Crystal	Symmetry	Method	Result
Cu5GaSe6	Fmm2	DFT-r2SCAN	mean Bader basin volume (Cu) 14.4 Å³; mean Bader basin volume (Ga) 14.6 Å³; mean Bader basin volume (Se) 27.0 Å³
orthorhombic PrNiIn4	Cmcm	DFT-r2SCAN	mean Bader basin volume (Pr) 22.9 Å³; mean Bader basin volume (Ni) 16.5 Å³; mean Bader basin volume (In) 24.1 Å³